Calculated properties

compound; symmetry; case; theory; result
B17H17S2; P-1; -; r2SCAN+rVV10 shifted to the HSE06 gap; "long-wavelength refractive index 1.94; electronic part of the relative permittivity (εel) 3.77; index of refraction at 589 nm 2.00; long-wavelength refractive-index anisotropy 0.098; Δn(589 nm) 0.127; Abbe coefficient 24"
body-centered cubic V (100) deposited on hexagonal InN (11-20); -; -; r2SCAN+rVV10; "shortest interatomic distance across the interface 1.96 Å; interfacial dipole shift -0.72 eV"
YSeF; P63/mmc; (11-20) surface, 7.9 Å film; rev-vdW-DF2; surface electron affinity (EA) 3.67 eV
half-Heusler DyNiBi; -; tellurium dopant on a bismuth site, optimal growth conditions for forming the defect; r2SCAN with HSE06 band edges; "energy of formation for net charge +1 with the electron chemical potential at the VBM 0.40 eV; energy of formation for net charge 0 with the electron chemical potential at the VBM 0.69 eV"
Ba3CaRu2O9; P-3m1; at 600 K; DFT-r2SCAN; "lattice contribution to the thermal conductivity 2.2 W/mK; lattice thermal conductivity κl in the absence of isotopic disorder 2.2 W/mK; lattice thermal conductivity at a grain size of 100 nm 1.9 W/mK; thermal diffusivity α (lattice only) 0.78 mm²/s; CV per unit volume 2.79 MJ/(m³ K); heat-capacity-weighted mean anharmonic linewidth relative to frequency (%) 4.5"
Al0.9375Ga0.0625As0.9375P0.0625/Al0.6875Ga0.3125As0.9375P0.0625 on GaAs(001); -; -; HSE06+SOC; "CBO (second layer relative to the first layer) 0.126 eV; VBO (first layer relative to the second layer) -0.152 eV; calculated band gap of the first layer 1.983 eV; calculated band gap of the second layer 1.957 eV"
HfMnRu2 intermetallic; #123; -; DFT-r2SCAN; "stiffness coefficient c11 349 GPa; stiffness coefficient c12 110 GPa; stiffness coefficient c13 142 GPa; stiffness coefficient c33 327 GPa; stiffness coefficient c44 119 GPa; stiffness coefficient c66 94.3 GPa"
(001) K1 Na1 Nb1 Nd1 O5 surface; #129; terminated by half a layer of K over O; DFT-r2SCAN; outward relaxation of surface K atoms relative to the slab center -0.40 Å